Calculated properties

Mg0.0625Cd0.0625Zn0.875O–ZnO heterointerface, pseudomorphic on GaN(10−10); HSE06 with spin–orbit coupling (remark: this method failed a lab check: barrier for holes); hole barrier from the first layer into the second -0.033 eV
Ga0.1875Al0.8125N–Ga0.4375Al0.5625N heterointerface, pseudomorphic on AlN(0001); HSE06 with spin–orbit coupling (remark: this method failed a lab check: barrier for holes); hole barrier from the first layer into the second -0.271 eV
Ge–Zn0.875Cd0.125S0.1875Se0.8125 heterointerface, pseudomorphic on Ge(110); HSE06 with spin–orbit coupling; hole barrier from the first layer into the second 1.576 eV; calculated first layer's gap 0.716 eV; calculated second layer's gap 2.265 eV
Zn0.6875Mg0.3125O–Zn0.9375Cd0.0625O heterointerface, pseudomorphic on Zn0.9375Cd0.0625O(0001); HSE06 with spin–orbit coupling (remark: this method failed a lab check: barrier for holes); hole barrier from the first layer into the second -0.278 eV
AgNbO3/PbSn0.5Ti0.5O3 on PbHf0.75Ge0.25O3(001); a dielectric-dependent hybrid with spin–orbit coupling; hole barrier from the first layer into the second 0.128 eV; calculated first layer's gap 2.20 eV; calculated second layer's gap 3.16 eV
Zn0.5625Hg0.4375Se–GaSb0.4375As0.5625 heterointerface, pseudomorphic on AlAs0.625Sb0.375(110); HSE06 with spin–orbit coupling; hole barrier from the first layer into the second -0.863 eV; calculated first layer's gap 0.994 eV; calculated second layer's gap 0.742 eV
β-Al0.5Ga1.5O3/β-Al0.5In0.5GaO3 on β-Ga2O3(010); a dielectric-dependent hybrid with spin–orbit coupling (remark: this method failed a lab check: barrier for holes); hole barrier from the first layer into the second -0.158 eV
In0.125Ga0.875As0.875Sb0.125–GaAs heterointerface, pseudomorphic on GaAs(001); HSE06 with spin–orbit coupling; hole barrier from the first layer into the second 0.261 eV; calculated first layer's gap 0.877 eV; calculated second layer's gap 1.304 eV
YScO3–K0.5Na0.5Ta0.25Nb0.75O3 heterointerface, pseudomorphic on YScO3(001); a dielectric-dependent hybrid with spin–orbit coupling; hole barrier from the first layer into the second -0.050 eV; calculated first layer's gap 6.718 eV; calculated second layer's gap 3.186 eV